Q: What does r²SCAN+rVV10 give for the VB₂(101̄2)/MgO(100) interface?
A: The shortest film–substrate distance is 2.02 Å and the interface dipole Δ is 1.28 eV.